DFT results

When NiV(PO4)2 (P21/m) (calculated at 600 K) is calculated with r²SCAN+U, the frequency below which heat is carried in 100 nm grains (50%) is 89 cm-1 and the frequency below which heat is carried in 100 nm grains (90%) is 214 cm-1.
We ran r²SCAN+rVV10 on BaO (P63/mmc) (calculated at 300 K) and found that its frequency below which heat is carried in 100 nm grains (50%) is 60 cm-1 and its frequency below which heat is carried in 100 nm grains (90%) is 184 cm-1.
When MgNi2AsO6 (P1) (at 300 K) is calculated with r²SCAN+U, the frequency below which heat is carried in 100 nm grains (50%) is 118 cm-1 and the frequency below which heat is carried in 100 nm grains (90%) is 243 cm-1.
When SrFe3(P2O7)2 (P21/c) (calculated at 300 K) is calculated with r²SCAN+U, the frequency below which heat is carried in 100 nm grains (50%) is 70 cm-1 and the frequency below which heat is carried in 100 nm grains (90%) is 194 cm-1.